Calculated properties

Task: estimate the r²SCAN result for Rh2Si (space group Pnma).
Answer: spin moment of Rh 0.00 μB